DFT results

LaPtCuSi2 in I-4m2 was studied in r2SCAN, where its elastic stiffness C11 equals 217 GPa, its elastic stiffness C12 equals 64.6 GPa, its elastic stiffness C13 equals 101 GPa, its elastic stiffness C33 equals 210 GPa, its elastic stiffness C44 equals 81.8 GPa and its elastic stiffness C66 equals 52.7 GPa. CuIn2PSe2 in I-4m2 was studied in r2SCAN+rVV10, where its elastic stiffness C11 equals 111 GPa, its elastic stiffness C12 equals 34.5 GPa, its elastic stiffness C13 equals 55.6 GPa, its elastic stiffness C33 equals 86.1 GPa, its elastic stiffness C44 equals 35.6 GPa and its elastic stiffness C66 equals 15.8 GPa. Within r2SCAN, Ca3ZnAl4O10 in Pca21 is found to have an elastic stiffness C44 of 61.6 GPa, an elastic stiffness C55 of 59.1 GPa and an elastic stiffness C66 of 50.1 GPa. CdTe in P6422 was studied in r2SCAN+rVV10, where its elastic stiffness C11 equals 68.3 GPa, its elastic stiffness C12 equals 31.8 GPa, its elastic stiffness C13 equals 39.4 GPa, its elastic stiffness C33 equals 78.4 GPa and its elastic stiffness C44 equals 19.9 GPa. CaGeO3 in I41/a was studied in r2SCAN, where its elastic stiffness C11 equals 229 GPa, its elastic stiffness C12 equals 80.8 GPa, its elastic stiffness C13 equals 75.5 GPa, its elastic stiffness C33 equals 237 GPa, its elastic stiffness C44 equals 59.5 GPa and its elastic stiffness C66 equals 67.6 GPa. Within r2SCAN+U+rVV10, MoF4 in P1 is found to have an elastic stiffness C11 of 159 GPa, an elastic stiffness C12 of 66.2 GPa, an elastic stiffness C13 of 5.4 GPa, an elastic stiffness C22 of 161 GPa, an elastic stiffness C23 of 4.0 GPa and an elastic stiffness C33 of 43.4 GPa. Within r2SCAN, ErPtSi in Pnma is found to have an elastic stiffness C11 of 214 GPa, an elastic stiffness C12 of 81.4 GPa, an elastic stiffness C13 of 95.1 GPa, an elastic stiffness C22 of 266 GPa, an elastic stiffness C23 of 136 GPa and an elastic stiffness C33 of 240 GPa. Within r2SCAN, Zr4Au2In5 in P2/m is found to have an elastic stiffness C44 of 53.6 GPa, an elastic stiffness C55 of 53.1 GPa, an elastic stiffness C66 of 56.8 GPa, an elastic stiffness C15 of -3.9 GPa, an elastic stiffness C25 of 6.5 GPa and an elastic stiffness C35 of 0.2 GPa. Li3CrO4 in P212121 was studied in r2SCAN+U, where its elastic stiffness C44 equals 32.3 GPa, its elastic stiffness C55 equals 36.3 GPa and its elastic stiffness C66 equals 43.9 GPa. Within r2SCAN+rVV10, CrGeOS in Amm2 is found to have an elastic stiffness C44 of 0.9 GPa, an elastic stiffness C55 of 3.1 GPa and an elastic stiffness C66 of 29.0 GPa. La6BiSe5 in C2/m was studied in r2SCAN+rVV10, where its elastic stiffness C46 equals 27.9 GPa. MgZrRuSn in F-43m was studied in r2SCAN, where its elastic stiffness C11 equals 167 GPa, its elastic stiffness C12 equals 123 GPa and its elastic stiffness C44 equals 85.6 GPa.